Simulation summary

r2SCAN run on RbLaBe₄P₄ [#123], no spin finished: shear modulus = 40.1 GPa, Young's modulus = 98.8 GPa
r2SCAN run on Na₂Zn₄O₅ [#12] finished: shear modulus = 39.2 GPa, Young's modulus = 104 GPa
r2SCAN run on Co₂BeGe₂ [#62] finished: shear modulus = 90 GPa, Young's modulus = 232 GPa
r2SCAN+rVV10 run on KCrTe2 [P-3m1] finished: shear modulus = 25 GPa, Young's modulus = 62 GPa
r2SCAN run on CaPd₂Si₂ [#139] finished: shear modulus = 47 GPa, Young's modulus = 123 GPa
r2SCAN run on ZnBe₄O₅ [#4] finished: shear modulus = 126.1 GPa, Young's modulus = 314 GPa
r2SCAN+rVV10 run on KLi₂WO₃F₃ [#71] finished: shear modulus = 28 GPa, Young's modulus = 72 GPa
r2SCAN run on KAuS₂ [#55], no spin finished: shear modulus = 12 GPa, Young's modulus = 32 GPa
r2SCAN+rVV10 run on NaMo₂O₄ [#11] finished: shear modulus = 51.7 GPa, Young's modulus = 134 GPa
r2SCAN run on beta-lithium orthophosphate [#31] finished: shear modulus = 46 GPa, Young's modulus = 115 GPa
r2SCAN run on LuMgNi₂B₈ [#38] finished: shear modulus = 133 GPa, Young's modulus = 328 GPa
r2SCAN run on Ca2EuSiO5 [P4mm] finished: shear modulus = 92 GPa, Young's modulus = 229 GPa
r2SCAN+rVV10 run on barium titanium borate [#176] finished: shear modulus = 30 GPa, Young's modulus = 83 GPa
r2SCAN+rVV10 run on CuAuS [#63] finished: shear modulus = 21 GPa, Young's modulus = 58 GPa
r2SCAN run on BaAl2Sb2O7 [R32] finished: shear modulus = 25 GPa, Young's modulus = 65 GPa
r2SCAN run on HfCo₂P₂ [#62] finished: shear modulus = 96 GPa, Young's modulus = 248 GPa
r2SCAN run on Ti4FeSi3 [I4/mcm] finished: shear modulus = 108 GPa, Young's modulus = 260 GPa
r2SCAN run on Eu₃PbO [#221] finished: shear modulus = 38.6 GPa, Young's modulus = 93 GPa
r2SCAN run on VNiB2 [Pnma] finished: shear modulus = 141 GPa, Young's modulus = 358 GPa
r2SCAN run on TiCrB₂ [#38] finished: shear modulus = 224.4 GPa, Young's modulus = 524 GPa
r2SCAN+rVV10 run on Tl₂Pt₃Se₄ [#65] finished: shear modulus = 18 GPa, Young's modulus = 50.1 GPa
r2SCAN run on Os2ZrSi [Fm-3m], no spin finished: shear modulus = 110 GPa, Young's modulus = 288 GPa
r2SCAN run on W₁₅Pd₃In₂ [#123] finished: shear modulus = 109 GPa, Young's modulus = 285 GPa
r2SCAN+U run on K₁₄Co₈O₂₃ [#12] finished: shear modulus = 19 GPa, Young's modulus = 48 GPa
r2SCAN run on GdIr₃BeB [#194] finished: shear modulus = 128 GPa, Young's modulus = 324 GPa
r2SCAN run on Ag₃Sb [#59] finished: shear modulus = 19 GPa, Young's modulus = 53 GPa
r2SCAN+rVV10 run on Rb₂Pb₂O₃ [#199] finished: shear modulus = 14 GPa, Young's modulus = 35 GPa
r2SCAN+rVV10 run on NaIn₅Se₄S₄ [#216] finished: shear modulus = 14 GPa, Young's modulus = 38.8 GPa
r2SCAN+rVV10 run on LaPtSb [#216] finished: shear modulus = 30.2 GPa, Young's modulus = 82 GPa
r2SCAN run on TiGa [#141] finished: shear modulus = 71 GPa, Young's modulus = 179 GPa
r2SCAN run on Hf₃B₄C [#194] finished: shear modulus = 230.3 GPa, Young's modulus = 529 GPa
r2SCAN run on PdF2 [P21/c] finished: shear modulus = 29.9 GPa, Young's modulus = 82 GPa